DFT results

| formula | space group | functional | remark | result |
|---|---|---|---|---|
| SrCu3Ru4O12 | #204 | LAK | doubtful | cell volume V 431.6 Å³; number of atoms in the cell 40; volume per atom 10.79 Å³ |
| Na2ZnGe2S6 | #9 | revTPSS | - | cell volume V 1041 Å³; number of formula units Z 4; volume per atom 23.65 Å³ |
| LaCoNiGa5 | #15 | SevenNet-0 (machine-learned potential) | - | cell volume V 547.9 Å³; number of formula units Z 4 |
| Sm2S3 | Pnma | PBEsol | - | cell volume V 434.9 Å³; number of formula units Z 4; volume per atom 21.75 Å³ |
| RbPbCuCl6 | #5 | r2SCAN+rVV10 | - | cell volume V (Z = 2) 539.5 Å³; volume per atom 29.97 Å³ |
| Pt2Si | #194 | PET-OMat-S (machine-learned potential) | - | cell volume V 91.00 Å³; number of atoms in the cell 6 |
| MgAg6Ga8 | #148 | r2SCAN | - | cell volume V (hexagonal axes) 810.0 Å³; number of atoms in the cell 45 |
| delta-NbN | - | r2SCAN | - | cell volume V (8 atoms) 85.82 Å³; volume per atom 10.73 Å³ |
| SrMgIn4Pd2 | #71 | r2SCAN | - | cell volume V 369.7 Å³; number of formula units Z 2 |
| LaIn14As | #123 | r2SCAN+rVV10 | - | cell volume V (Z = 5) 2093 Å³ |
| Ga2PAs | P-4m2 | PBEsol | - | cell volume V (8 atoms) 170.7 Å³ |
| TaNbRu4 | #164 | r2SCAN | - | cell volume V 183.6 Å³; number of formula units Z 2 |
| ordered InTe0.5Se0.5 | #160 | RPBE+D3 | - | cell volume V (hexagonal axes) 406.5 Å³; number of atoms in the cell 12 |
| NaInS2 | #166 | LDA | - | cell volume V (hexagonal axes) 242.2 Å³; number of atoms in the cell 12; volume per atom 20.18 Å³ |
| Mn2Cu9Sb | #123 | SevenNet-0 (machine-learned potential) | - | cell volume V (12 atoms) 158.2 Å³ |
| K3Tl2AuO2Te | P-4m2 | TM | - | cell volume V (Z = 1) 254.3 Å³ |
| Ca4Ag2AuBi | #166 | PET-OMat-S (machine-learned potential) | - | cell volume V (hexagonal axes, 24 atoms) 641.2 Å³; volume per atom 26.72 Å³ |
| Cs2Hf6P3Te6 | P-31m | r2SCAN+rVV10 | - | cell volume V (17 atoms) 480.4 Å³ |
| Eu3S4 | #220 | revPBE+D3 | - | cell volume V (Z = 4) 597.0 Å³ |
| TiNb4AlC2 | #187 | r2SCAN+SOC | - | cell volume V 118.9 Å³; number of formula units Z 1 |
| TaNbO4 | Cmmm | PBEsol | - | cell volume V (12 atoms) 140.1 Å³; volume per atom 11.68 Å³ |
| Mo2RhIr | Pmmm | PBEsol | - | cell volume V 57.69 Å³; number of atoms in the cell 4; volume per atom 14.42 Å³ |
| HfGeP | #129 | N12 | - | cell volume V (Z = 2) 98.58 Å³; volume per atom 16.43 Å³ |
| InTaS2 | #187 | r2SCAN+rVV10 | - | cell volume V 82.04 Å³; number of formula units Z 1 |